Within PBEsol+DMFT, Al2PdV (space group P4/mmm, no. 123) is found to have a coefficient of the T-linear term in the electronic heat capacity of 16.792 mJ/(mol K²).

C7H6N4S (space group P-1, no. 2) was studied in r2SCAN+rVV10, where its vibrational entropy at 50 K equals 29 J/(mol K), its vibrational entropy at 100 K equals 74 J/(mol K), its vibrational entropy at 200 K equals 153 J/(mol K), its vibrational entropy at 298 K equals 218 J/(mol K), its vibrational entropy at 600 K equals 383 J/(mol K) and its vibrational entropy at 1000 K equals 551 J/(mol K).

SnPd6Ti (space group P4/mmm, no. 123) was studied in r²SCAN, where its energy above the convex hull equals 0.0 meV per atom, its cohesive energy of the solid equals 4.65 eV/atom, its density of states at the Fermi level equals 0.23 per eV per atom, its band-structure Sommerfeld coefficient γ_band equals 4.32 mJ/(mol K²), its crystallographic density D_x equals 10.86 g/cm^3 and its E_form (SOC) equals -0.578 eV/atom.

Within PBEsol+DMFT, TiHf2N3 (space group Immm, no. 71) is found to have a coefficient of the T-linear term in the electronic heat capacity of 6.246 mJ/(mol K²).

Within PBEsol+DMFT, HfVN2 (space group Pmmn) (remark: not the ground state) is found to have a coefficient of the T-linear term in the electronic heat capacity of 17.164 mJ/(mol K²).

Al2GaScN4 (space group P2/m, no. 10) was studied in PET-OMAD-S (machine-learned potential), where its wavenumber of the lowest-lying optical phonon at the Brillouin zone centre (negative if imaginary) equals 155.4 cm^-1, its mean linear expansion coefficient α at 300 K equals 10.63 ppm/K, its heat-capacity-weighted average of the mode Grüneisen parameters at 300 K equals 2.117, its isobaric heat capacity C_p at T = 300 K equals 148.80 J/(mol K) and its entropy S at T = 298.15 K equals 117.60 J/(mol K).

Within r²SCAN, PbGa5Ba5 (space group P-6m2, no. 187) is found to have an energy above the convex hull of 9 meV per atom, a cohesive energy of the solid of 3.07 eV/atom, a density of states at the Fermi level of 0.35 per eV per atom, a band-structure Sommerfeld coefficient γ_band of 9.0 mJ/(mol K²), a crystallographic density D_x of 5.98 g/cm^3 and an E_form (SOC) of -0.604 eV/atom.

Within r²SCAN, Au4Ag4Cu (space group I4/mmm, no. 139) is found to have an energy above the convex hull of 30 meV per atom, a cohesive energy of the solid of 3.27 eV/atom, a density of states at the Fermi level of 0.25 per eV per atom, a band-structure Sommerfeld coefficient γ_band of 5.31 mJ/(mol K²), a crystallographic density D_x of 14.1 g/cm^3 and an E_form (SOC) of -0.043 eV/atom.

AlMo2 (space group P-3m1, no. 164) was studied in PBEsol+DMFT, where its coefficient of the T-linear term in the electronic heat capacity equals 3.906 mJ/(mol K²).

Within r²SCAN, AlMn2V3 (space group P4mm, no. 99) is found to have an energy above the convex hull of 82 meV per atom, a cohesive energy of the solid of 4.22 eV/atom, a density of states at the Fermi level of 0.65 per eV per atom, a band-structure Sommerfeld coefficient γ_band of 9.24 mJ/(mol K²) and a crystallographic density D_x of 5.94 g/cm^3.

Mg2Ag9Ga (space group P4/mmm) was studied in r²SCAN, where its energy above the convex hull equals 14 meV per atom, its cohesive energy of the solid equals 2.75 eV/atom, its density of states at the Fermi level equals 0.26 per eV per atom, its band-structure Sommerfeld coefficient γ_band equals 7.2 mJ/(mol K²) and its crystallographic density D_x equals 8.72 g/cm^3.

Within r²SCAN, Cu2Ag2TeO6 (space group C2/m, no. 12) is found to have a heat capacity at constant volume (50 K) of 57 J/(mol K), a heat capacity at constant volume (100 K) of 104 J/(mol K), a heat capacity at constant volume (200 K) of 177 J/(mol K), a heat capacity at constant volume (298 K) of 218 J/(mol K), a heat capacity at constant volume (600 K) of 257 J/(mol K) and a heat capacity at constant volume (1000 K) of 268 J/(mol K).

Within r2SCAN+U, PuBiO4 (space group I41/amd, no. 141) is found to have an energy above the convex hull of 69 meV per atom, a density of states at the Fermi level of 0.26 per eV per atom, a band-structure Sommerfeld coefficient γ_band of 3.66 mJ/(mol K²), a crystallographic density D_x of 10.76 g/cm^3 and a total DOS at the Fermi energy calculated with SOC of 0.27 per eV per atom.

the (11-20) AlV4C2P surface (space group P-6m2, no. 187) (film 4.4 angstroms in thickness) was studied in PBEsol+DMFT, where its coefficient of the T-linear term in the electronic heat capacity equals 18.136 mJ/(mol K²).

Within r²SCAN, ordered Hf0.5Zr0.5H2 (space group P4/mmm, no. 123) is found to have a mean linear expansion coefficient α at 300 K of 5.567 ppm/K, a heat-capacity-weighted average of the mode Grüneisen parameters at 300 K of 1.324, an isobaric heat capacity C_p at T = 300 K of 29.811 J/(mol K) and an entropy S at T = 298.15 K of 37.26 J/(mol K).

Within r²SCAN, Ir4Zn2SnGe (space group P4/mmm) is found to have an energy above the convex hull of 82 meV per atom, a cohesive energy of the solid of 5.02 eV/atom, a density of states at the Fermi level of 0.31 per eV per atom, a band-structure Sommerfeld coefficient γ_band of 5.92 mJ/(mol K²), a crystallographic density D_x of 15.6 g/cm^3 and an E_form (SOC) of -0.168 eV/atom.

Within r²SCAN, Au12La (space group I4/mmm, no. 139) is found to have an energy above the convex hull of 21 meV per atom, a cohesive energy of the solid of 3.70 eV/atom, a density of states at the Fermi level of 0.28 per eV per atom, a band-structure Sommerfeld coefficient γ_band of 8.7 mJ/(mol K²), a crystallographic density D_x of 16.52 g/cm^3 and an E_form (SOC) of -0.241 eV/atom.

melt-quenched amorphous SnO2–HfO2–In2O3 (71.7 mol% SnO2, 19.6 mol% HfO2, 8.7 mol% In2O3) was studied in r2SCAN+rVV10 (remark: a learned potential made the glass), where its S_vib(300 K) equals 2.41 k_B per atom and its zero-point energy per atom equals 67.6 meV per atom.

Within PBEsol+DMFT, TaCo (space group Cmcm) is found to have a coefficient of the T-linear term in the electronic heat capacity of 2.362 mJ/(mol K²).

Ga3Ni4V (space group P4/mmm, no. 123) was studied in r²SCAN, where its energy above the convex hull equals 56 meV per atom, its cohesive energy of the solid equals 4.28 eV/atom, its density of states at the Fermi level equals 0.53 per eV per atom, its band-structure Sommerfeld coefficient γ_band equals 9.92 mJ/(mol K²) and its crystallographic density D_x equals 8.58 g/cm^3.

Within r²SCAN, Cu2CeSi2 (space group I4/mmm, no. 139) is found to have an energy above the convex hull of 0.0 meV per atom, a cohesive energy of the solid of 4.83 eV/atom, a density of states at the Fermi level of 0.42 per eV per atom, a band-structure Sommerfeld coefficient γ_band of 5.00 mJ/(mol K²) and a crystallographic density D_x of 6.55 g/cm^3. Experimentally, it has a Sommerfeld coefficient of 1000 mJ/(mol K²) (approximate).

Zr2TaNbGe2 (space group Immm) (-2.4% biaxial strain in the (001) plane) was studied in PBEsol+DMFT, where its coefficient of the T-linear term in the electronic heat capacity equals 6.258 mJ/(mol K²).

Within r²SCAN, LiCsSeO4 (space group P31c, no. 159) is found to have a heat capacity at constant volume (50 K) of 45.5 J/(mol K), a heat capacity at constant volume (100 K) of 73.5 J/(mol K), a heat capacity at constant volume (200 K) of 111.3 J/(mol K), a heat capacity at constant volume (298 K) of 132.3 J/(mol K), a heat capacity at constant volume (600 K) of 159.6 J/(mol K) and a heat capacity at constant volume (1000 K) of 168.7 J/(mol K).

Within r²SCAN, Zn6Cu5Ti (space group Immm, no. 71) is found to have an energy above the convex hull of 54 meV per atom, a cohesive energy of the solid of 2.84 eV/atom, a density of states at the Fermi level of 0.30 per eV per atom, a band-structure Sommerfeld coefficient γ_band of 8.4 mJ/(mol K²) and a crystallographic density D_x of 8.07 g/cm^3.